First-principles data

## Hf3TiS8 (space group R-3m), Nb substituting for Hf, 1 in 12
HSE06+D3(BJ) results
remark: doubtful
total spin magnetic moment of the cell: 0.500 Bohr magnetons
largest on-site spin moment: 0.135 Bohr magnetons